{"formula": "hexagonal Hf4C2SbTe", "sg": "P-6m2", "xc": "PET-OMat-S (machine-learned potential)", "softest optical mode frequency at q = 0 (negative if unstable) [cm^-1]": 60.82}
{"formula": "(100) tetragonal NiIrCaP2 surface", "sg": "I-4m2", "case": "5.9 Å film", "xc": "TM", "electronic density of states near the Fermi level (within about 0.2 eV) [states/eV per atom]": 0.535}
{"formula": "rhombohedral In2AgCo2Pd3", "sg": "R3m", "xc": "HISS", "computed band gap Eg [eV]": 0.00}
{"formula": "tetragonal Ga4ZnCa5", "sg": "P4/mmm", "xc": "r²SCAN", "compression modulus [GPa]": 41}
{"formula": "triclinic La2(HPO3)3·2H2O", "sg": "P-1", "xc": "r²SCAN", "C44 [GPa]": 28.5, "C55 [GPa]": 23.4, "C66 [GPa]": 18.7, "C14 [GPa]": -4.3, "C15 [GPa]": -11.9, "C16 [GPa]": -2.0}
{"formula": "tetragonal VCuAg2Te4", "sg": "P-42m", "xc": "r2SCAN and r2SCAN+rVV10", "largest electro-optic tensor element rij [pm/V]": 0.41, "maximum electro-optic figure of merit n³r [pm/V]": 11.3, "largest n³r divided by the dielectric constant along the field [pm/V]": 1.16}
{"formula": "Ga4AlP2As3", "sg": "Imm2", "case": "+1.2% biaxial strain in the (010) plane", "xc": "GGA-PBEsol", "electron band mass [m0]": 0.07}
{"formula": "tetragonal SnZn2Ag2", "sg": "P4/mbm", "xc": "r²SCAN", "remark": "metallic, and in good metals electrons carry most of the heat", "bulk/shear modulus ratio": 4.89, "speed of longitudinal sound waves [km/s]": 3.48, "shear wave velocity [km/s]": 1.39, "mean sound velocity vm [km/s]": 1.58, "T_Debye [K]": 179, "minimum lattice contribution to the thermal conductivity [W m-1 K-1]": 0.50}
{"formula": "tetragonal UOSe", "sg": "P4/nmm", "case": "chlorine substitutional on selenium (Cl_Se), 25% Cl", "xc": "HSE", "net magnetic moment of the simulation cell (spin only) [μB]": 8.899, "largest local magnetic moment (spin contribution) [μB]": 2.289}
{"formula": "orthorhombic Ta2ZrSi", "sg": "Cmcm", "xc": "r²SCAN", "G-modulus [GPa]": 90.5, "Young's modulus E [GPa]": 232, "Poisson's coefficient ν": 0.28, "calculated density [g/cm3]": 11, "bulk modulus [GPa]": 177, "Ranganathan–Ostoja-Starzewski anisotropy index": 0.19}
{"formula": "monoclinic Ga2Cu2TeSe3", "sg": "C2", "case": "p-type conduction", "xc": "HSE06+SOC", "Seebeck coefficient α for a doping density of 1e+18/cm³ at room temperature [μV K⁻¹]": 456, "Seebeck coefficient α for a doping density of 1e+19/cm³ at room temperature [μV K⁻¹]": 270, "Seebeck coefficient α for a doping density of 1e+20/cm³ at room temperature [μV K⁻¹]": 122, "Seebeck coefficient α for a doping density of 1e+21/cm³ at room temperature [μV K⁻¹]": 47}
{"formula": "Pt6Cu5P", "sg": "C2/m", "xc": "r²SCAN", "resistivity–mean free path product along the worst axis [×10⁻¹⁶ Ω m²]": 15.7}
{"formula": "Mn4Ta2O9", "sg": "P-3c1", "case": "neutral O vacancy, site 6f at 0.28 0 0.25, O-rich", "xc": "r2SCAN+U", "total moment difference (final − initial) [μB]": 0.0}
{"formula": "antiperovskite CuCo3N", "xc": "rSCAN", "electronic density of states near the Fermi level (within about 0.2 eV) [states/eV per atom]": 0.419, "spin polarization near the Fermi level [%]": -57.18, "largest local magnetic moment (spin contribution) [μB]": 1.657}
{"formula": "rhombohedral Ni5Fe3", "sg": "R3m", "xc": "GGA-PBEsol", "electronic density of states near the Fermi level (within about 0.2 eV) [states/eV per atom]": 1.242, "spin polarization near the Fermi level [%]": -50.63, "largest local magnetic moment (spin contribution) [μB]": 2.458}
{"formula": "RuPoBr6", "sg": "R3", "xc": "r2SCAN+rVV10", "calculated density [g/cm3]": 5.40, "decomposition energy ΔEd (compound minus competing phases) [meV atom⁻¹]": 35, "atomization energy per atom [eV per atom]": 2.68}
{"formula": "monoclinic C13H14O7", "sg": "C2/c", "xc": "r2SCAN+rVV10", "energy separation between the two highest valence bands [eV]": 0.00}
{"formula": "a-GeAsTeSe (atomic ratio Ge:As:Te:Se = 43:9:25:23)", "xc": "r2SCAN+rVV10", "remark": "a learned potential made the glass", "mass density (ρ) [g/cm3]": 5.08}
{"formula": "monoclinic IrSr2P", "sg": "P2_1/m", "xc": "r2SCAN+rVV10", "intraband plasma frequency [eV]": 1.58, "RMS Fermi velocity [×10⁵ m/s]": 2.94, "bulk resistivity × electron mean free path [×10⁻¹⁶ Ω m²]": 63.9, "lowest free-carrier plasma energy [eV]": 0.44, "maximum Drude plasma frequency [eV]": 2.53, "ρλ product along the best axis [×10⁻¹⁶ Ω m²]": 25.7}
{"formula": "orthorhombic HgAgCsSe2", "sg": "Cmme", "xc": "r2SCAN+rVV10 shifted to the HSE06 gap", "refractive index n (λ → ∞)": 2.48, "optical dielectric constant": 6.15, "refractive index at a wavelength of 589 nm": 2.77, "Δn (long-wavelength limit)": 0.042, "589 nm birefringence": 0.157, "threshold energy for direct absorption of 1 per micrometer [eV]": 2.40}
{"formula": "Ti5VFe4", "sg": "P4/mmm", "xc": "r²SCAN", "Vzz at the V nucleus [×10²¹ V/m²]": 4.91, "V-site field-gradient asymmetry parameter": 0.00, "modulus of the vanadium nuclear quadrupole coupling e²Qq/h [MHz]": 6.18, "highest-frequency V NQR line [MHz]": 1.32}
{"formula": "tetragonal AsVO4", "sg": "I4_1/a", "xc": "GGA-PBEsol", "median energy of optical excitations [eV]": 3.937}
{"formula": "hexagonal PuB2", "sg": "P6/mmm", "xc": "r²SCAN", "max. atomic-sphere spin moment ms [μB]": 4.21}
{"formula": "tetragonal AlZn15Ag4", "sg": "P4/mmm", "xc": "r²SCAN", "Bader partial charge averaged over Ag sites [e]": -0.35, "Bader partial charge averaged over Zn sites [e]": 0.04, "Bader partial charge averaged over Al sites [e]": 0.81}
{"formula": "tetragonal Ni2FeTa", "sg": "P4/mmm", "xc": "r²SCAN", "electronic density of states near the Fermi level (within about 0.2 eV) [states/eV per atom]": 0.465, "mean Fermi velocity ⟨vF⟩ [10⁵ m/s]": 2.513, "spin polarization near the Fermi level [%]": -89.92, "elastic constant C44 [GPa]": 143.7, "largest local magnetic moment (spin contribution) [μB]": 1.513}
{"formula": "orthorhombic SrSeO3", "sg": "Pnma", "xc": "r²SCAN", "wavenumber of the most intense infrared band [cm^-1]": 705, "intensity of the strongest IR band [km/mol]": 612, "total IR intensity [km/mol]": 2240, "highest polar LO phonon frequency [cm^-1]": 821}
{"formula": "TiRh", "sg": "P4/mmm", "xc": "r²SCAN", "calculated density [g/cm3]": 8.50, "observed": "TiRh (phase not stated): density = 8.31 g/cm³"}
{"formula": "RhTi2Te4", "sg": "C2/m", "xc": "r²SCAN", "Vzz at the Rh nucleus [×10²¹ V/m²]": 3.71, "Rh-site field-gradient asymmetry parameter": 0.60, "Vzz at the Ti nucleus [×10²¹ V/m²]": 2.10, "Ti-site field-gradient asymmetry parameter": 0.25, "modulus of the titanium nuclear quadrupole coupling e²Qq/h [MHz]": 12.5, "highest-frequency Ti NQR line [MHz]": 2.67}
{"formula": "hexagonal BeS", "sg": "P6_3mc", "case": "at 300 K", "xc": "r²SCAN", "median mean free path of heat carriers [nm]": 180, "median group velocity of heat-carrying phonons [km/s]": 4.6, "thermal-conductivity-weighted median phonon lifetime [ps]": 40}
{"formula": "YCrO3", "sg": "Pnma", "xc": "Boltzmann equation in r2SCAN", "remark": "without scattering by spins", "r2SCAN anisotropy ratio (max/min) of the lattice thermal conductivity κL at room temperature": 1.02, "lowest directional κL at room temperature (r2SCAN) [W m-1 K-1]": 9.59, "κl,avg (300 K, phonon BTE, r2SCAN) [W m-1 K-1]": 9.66}
{"formula": "orthorhombic PtGeSe", "sg": "Pca2_1", "case": "p-type conduction", "xc": "HSE06+SOC", "(PF/τ)_max (300 K) [×10¹⁰ W/(m K² s)]": 26, "(PF/τ)_max (600 K) [×10¹⁰ W/(m K² s)]": 65, "(PF/τ)_max (900 K) [×10¹⁰ W/(m K² s)]": 93}
{"formula": "tetragonal Cu2ZrCa", "sg": "P4/mmm", "xc": "r²SCAN", "formation energy per atom [eV per atom]": -0.07}